Computed values

At the r2SCAN+rVV10 level, Ba4PI2Br in P2/m shows a number of electrons in occupied 5p states per Ba atom of 6.0, an occupied Ba 5p band centre relative to EF of -14.82 eV, a number of electrons in occupied 3p states per P atom of 4.9, an occupied P 3p band centre relative to EF of -2.29 eV, a number of electrons in occupied 5p states per I atom of 5.7 and an occupied I 5p band centre relative to EF of -5.47 eV.

According to DFT-PBEsol, Ir2MnGa in P4/mmm has a K0 of 250 GPa.

According to r2SCAN+rVV10, Ra₂SrS₃ in P-3m1, trigonal has a DOS effective mass md* of the conduction band of 1.1 mₑ, a Nc at 300 K of 2.8e+19 cm⁻³, a CB1–CB2 separation of 1.42 eV, a hole effective mass of 1.2 mₑ, a mh* (DOS) of 1.9 mₑ and an effective valence band density of states (300 K) of 6.5e+19 cm⁻³.

According to DFT-r2SCAN, the (101) surface of CuMg4O5 in I4/mmm (ending in Cu over O and, on the other side, ending in O over Mg, O, Mg, O, Mg, O and Mg) has a γ_avg of 2.32 J m⁻² and a directionally averaged mean tensile surface stress f of 0.3 N/m.